Within r²SCAN, Co7Se8 (space group P3_121, no. 152) is found to have a minimum Co–Se interatomic distance of 2.39 Å.
Fluorine at the oxygen position (F_O) in La2O2(SO4) (space group C2/c, no. 15) (site 8f at 0.25 0.49 0.62) was studied in DD-RSH-CAM, where its E(1+/0) - E_VBM equals 7.07 eV, its donor ionization energy (1+/0) equals 1.48 eV, its acceptor ionization energy (0/1-) equals 7.48 eV and its E_CBM - E(0/1-) equals 1.08 eV.
Within r²SCAN, LaRuGe (space group P4/nmm, no. 129) is found to have a root-mean-square displacement of La along one axis at 0 K of 0.037 Å, a root-mean-square displacement of Ru along one axis at 0 K of 0.036 Å and a root-mean-square displacement of Ge along one axis at 0 K of 0.040 Å.
Within r2SCAN with HSE06 band edges, a SrSi contact on β-Ga2O3(001) (remark: this method failed its lab check) is found to have an electron injection barrier of -0.12 eV and a hole injection barrier of 4.30 eV.
Within r²SCAN, trigonal SrGe2 is found to have a Sr 4d partial density of states at the Fermi level per eV per Sr atom of 0.089, a Ge 4s partial density of states at the Fermi level per eV per Ge atom of 0.022 and a Ge 4p partial density of states at the Fermi level per eV per Ge atom of 0.060.
Within r²SCAN, Zr2W3B3 (space group P2_1/m, no. 11) is found to have a ΔH_f of -0.56 eV per atom.
Within HSE06, a random alloy of Sc0.875Y0.125VO4 (space group I4_1/amd, no. 141) is found to have a calculated E_g of 4.19 eV.
HoCd2 (space group P6/mmm, no. 191) was studied in r²SCAN, where its density of electronic states at ε_F equals 0.64 per eV per atom.
Within r²SCAN, BaSc2Zr2Sb2S (space group I4/mmm, no. 139) is found to have a magnetic moment per atom of 0.00 μ_B/atom.
CsAuI2Cl (space group I4/mmm, no. 139) was studied in r2SCAN+rVV10, where its 3p orbital population per Cl atom (occupied states) equals 5.5 and its mean energy of the filled chlorine 3p states measured from the valence band edge equals -2.59 eV.
MgAgZnAl (space group F-43m, no. 216) was studied in r²SCAN, where its average Mg Bader charge equals 1.61 e, its average Ag Bader charge equals -1.40 e, its average Zn Bader charge equals -0.85 e and its average Al Bader charge equals 0.64 e.
Within DD-RSH-CAM, a missing neodymium atom (v_Nd) in NdBi2O4Br (space group P4/mmm, no. 123) (remark: further charges may be stable; 4f levels left out) is found to have an E(3+/2+) - E_VBM of 0.06 eV, an E_CBM - E(3+/2+) of 2.61 eV, an E(2+/1+) - E_VBM of 1.22 eV, an E_CBM - E(2+/1+) of 1.45 eV, an E(1+/3-) - E_VBM of 1.33 eV and an E_CBM - E(1+/3-) of 1.35 eV.